DFT results

Ta3C2 (tantalum carbide) [R-3m] | r2SCAN | a-axis resistivity at room temperature 19 μΩ-cm | c-axis resistivity at room temperature 9.4 μΩ-cm
purple plague (Al2Au) [Fm-3m], 600 K | r2SCAN | median mean free path of heat-carrying phonons 30 nm | median v_g (heat carriers) 2.1 km s⁻¹ | median τ of heat-carrying phonons 16 ps
K3NpTi2Se6 (potassium neptunium titanium selenide) [C2/m] | r2SCAN+rVV10 | calculated bandgap 0.1 eV
RbPuSnBr6 (rubidium plutonium tin bromide) [P1] | HSE06 | calculated bandgap 3.2 eV
AcZnPa2N5 (actinium zinc protactinium nitride) [I4/mcm] | r2SCAN | energy above the convex hull 0.0 meV/atom | energy of cohesion 6.12 eV/atom | calculated density 10.78 g/cm3 | ΔE_f with SOC -1.500 eV/atom
Ca6Ta7N14 (calcium tantalum nitride) [R-3] | r2SCAN | atomic volume 12 Å³/atom
GaAs0.625P0.375/In0.375Ga0.625P on GaAs(001) | HSE06+SOC | electron barrier from GaAs0.625P0.375 into In0.375Ga0.625P 0.029 eV | hole barrier from GaAs0.625P0.375 into In0.375Ga0.625P 0.316 eV | calculated band gap of GaAs0.625P0.375 1.605 eV | calculated band gap of In0.375Ga0.625P 1.951 eV
Zr-Fe-Bi compound Zr5FeBi3 [P-62m] | r2SCAN | shear modulus of elasticity 59.3 GPa | elastic modulus 150 GPa | Poisson's ratio 0.26 | calculated density 9.54 g/cm3 | bulk modulus B 106 GPa | elastic anisotropy (universal index) 0.13
AgPdRhO4 (silver palladium rhodium oxide) [Imma], (011) facet, terminated by a half layer of Pd, with Ag beneath | r2SCAN | mean tensile surface stress (τ_11 + τ_22)/2 -0.5 N/m
Ti4GaN2 (titanium gallium nitride) [Cmcm], dilute V impurity | r2SCAN | enthalpy of solution of V 0.11 eV | V solution enthalpy at saturation 0.23 eV | V impurity relaxation volume Ω_rel -2.5 Å3
Li3MnTeO6 [C2] | r2SCAN+U shifted to the HSE06 gap | 589 nm refractive index for polarization 3° off the c-axis 1.79 | refractive index at 589 nm nearly normal to the bc plane 1.89 | index of refraction for b-polarized light (589 nm) 1.99
Mo-Pt compound MoPt3 [Pmmn] | r2SCAN | mean atoms-in-molecules (AIM) basin volume for Mo 12.2 Å3 | mean atoms-in-molecules (AIM) basin volume for Pt 16.2 Å3
Pt-In-Al compound Pt9In2Al [P4/mmm] | r2SCAN | lightness in the CIE L*a*b* color space 85 | CIELAB red-green coordinate a* -5 | colour coordinate b* 2 | colour coordinate C* (CIELAB) 6
NiMnTi2O6 (nickel manganese titanium oxide) [R3] | r2SCAN+U | electron effective mass 12.00 m_0
B2Ru5SiY2 [P4/mbm] | r2SCAN | interband contribution to ε_2 at 0.5 eV 82 | interband contribution to ε_2 at 0.75 eV 44 | interband contribution to ε_2 at 1 eV 25 | interband contribution to ε_2 at 1.25 eV 19 | interband contribution to ε_2 at 1.5 eV 16 | interband contribution to ε_2 at 2 eV 13
C6H9N7O3 [P-1] | r2SCAN+SOC | spin-orbit-induced spin splitting in the valence band 0.00 meV | valence-band spin-splitting coefficient α 0.00 eV Å | conduction-band spin splitting 0.00 meV | conduction-band spin-splitting coefficient α 0.00 eV Å